Simulation summary

formula; symmetry; system; method; remark; result; measured
AgCuAl2Te4; I-4; -; r2SCAN+rVV10; -; "volumetric mass density 5.34 g cm⁻³; ΔE vs. competing phases 7 meV atom⁻¹; atomization energy per atom 3.49 eV atom⁻¹"; -
CaPbTe2; R-3m; (10-14) facet; r2SCAN+rVV10; -; valence band maximum below the vacuum level 4.65 eV; -
RuZn; P4/nmm; -; r²SCAN; -; "ωp 3.39 eV; vF,rms 3.99 ×10⁵ m/s; product of resistivity and mean free path 21.9 ×10⁻¹⁶ Ω m²; smallest principal plasma frequency 3.25 eV; largest principal plasma frequency 3.45 eV; product of resistivity and electron mean free path along the most favourable axis 21.3 ×10⁻¹⁶ Ω m²"; -
PaCoAl; P-62m; -; r²SCAN; -; "ε′(633 nm) 9.8; ε″(633 nm) 30"; -
ZrAgInAl; Pmmm; -; r²SCAN; -; "modulus of rigidity (G) 56.7 GPa; modulus of elasticity in tension 144 GPa; negative ratio of transverse to axial strain 0.27; volumetric mass density 7.36 g cm⁻³; hydrostatic bulk modulus 105 GPa; elastic anisotropy index Aᵁ 0.21"; -
MgCdHgTe3; Cm; -; LDA; -; ΔHf -0.44 eV atom⁻¹; -
Co2Ir; Cmcm; -; r²SCAN; -; "ωp 5.31 eV; vF,rms 3.91 ×10⁵ m/s; product of resistivity and mean free path 7.70 ×10⁻¹⁶ Ω m²; smallest principal plasma frequency 3.91 eV; largest principal plasma frequency 5.93 eV; product of resistivity and electron mean free path along the most favourable axis 5.94 ×10⁻¹⁶ Ω m²"; -
Cu2Al5; I4/mmm; -; GGA-PBEsol; -; cell volume per atom 14.6 Å³/atom; -
K4Er3ScO8; R-3m; Er(K), 3a site at (0, 0, 0); r2SCAN with HSE06 band edges; further charges may be stable; "zero-phonon line for hole capture in charge state +1 4.35 eV; relaxation energy for hole capture in charge state +1 1.25 eV; mean phonon energy of the q → q + 1 hole-capture transition with q = +1 51 meV; HR factor S, lower limit (h⁺ capture, charge state +1) 24.4; classical barrier ΔEb for non-radiative hole capture in the +1 charge state 1.91 eV; emission maximum assuming radiative hole capture by a center of charge +1 3.10 eV"; -
Rb2PbO3; Cmc21; -; r²SCAN; -; "modulus of rigidity (G) 17.5 GPa; modulus of elasticity in tension 46.3 GPa; negative ratio of transverse to axial strain 0.32; volumetric mass density 5.78 g cm⁻³; hydrostatic bulk modulus 43.0 GPa; elastic anisotropy index Aᵁ 1.6"; Rb2PbO3 (Pnma): density 5.69 g/cm³ (directly measured, not X-ray density)
wurtzite boron phosphide; P63mc; -; HSE06; -; phonon thermal conductivity in the direction of highest conductivity at 300 K from HSE06 Boltzmann transport calculations 504.61 W/m·K; -
CaCdAs; C2/m; -; r²SCAN; -; cell volume per atom 25.8 Å³/atom; -